First-principles data

- monoclinic YPt<sub>2</sub>In (P2<sub>1</sub>/m): HSE06 computed bandgap energy 0.0 eV
- orthorhombic IrCuAl<sub>2</sub> (Cmme), at a pressure of 3 GPa: HSE12s+SOC computed bandgap energy 0.0 eV
- orthorhombic Li<sub>5</sub>MnPt<sub>6</sub> (Immm), with the lattice vectors of Mg<sub>5</sub>MnPt<sub>6</sub>: HSE06 computed bandgap energy 0.0 eV
- orthorhombic BiCdInS<sub>4</sub> (Imma): HSE06 computed bandgap energy 1.4 eV
- tetragonal TaRh<sub>4</sub>In<sub>3</sub> (P4/mmm): r2SCAN computed bandgap energy 0.0 eV
- monoclinic Sc<sub>3</sub>Zr<sub>2</sub>TaN<sub>6</sub> (C2/m): HSE06 computed bandgap energy 0.0 eV
- rhombohedral Na<sub>3</sub>LiMo<sub>6</sub>Se<sub>8</sub> (R-3): HSE06 computed bandgap energy 1.9 eV
- ilmenite-type CuVO<sub>3</sub> (R-3): HSE06 computed bandgap energy 1.7 eV
- C26H36N4O8Zn (P-1): HSE06 computed bandgap energy 4.3 eV
- monoclinic BaPrTcN<sub>4</sub> (P2<sub>1</sub>/m): HSE06 (remark: 4f levels left out) computed bandgap energy 2.7 eV
- orthorhombic W<sub>2</sub>As<sub>2</sub>O<sub>9</sub> (Cmce): r2SCANh computed bandgap energy 3.0 eV
- hexagonal W<sub>3</sub>Co<sub>2</sub>Cu<sub>3</sub> (P-62m), with the lattice vectors of Ti<sub>3</sub>Co<sub>2</sub>Cu<sub>3</sub>: PBEsol computed bandgap energy 0.0 eV
- tetragonal Ca<sub>3</sub>MgSe<sub>4</sub> (P4/mmm): HSE06 computed bandgap energy 3.0 eV
- tetragonal NaLaO<sub>2</sub> (I4<sub>1</sub>/amd): HSE06 computed bandgap energy 4.5 eV
- tetragonal Nb<sub>2</sub>Pt (I4/mcm), biaxial ε<sub>∥</sub> = +1.6%, (001) plane: r2SCAN+SOC computed bandgap energy 0.0 eV; vs experiment: unstrained Nb2Pt (P42/mnm): band gap = 0 eV (a metal, no gap)
- monoclinic V<sub>8</sub>WMo<sub>4</sub> (Cm): r2SCAN computed bandgap energy 0.0 eV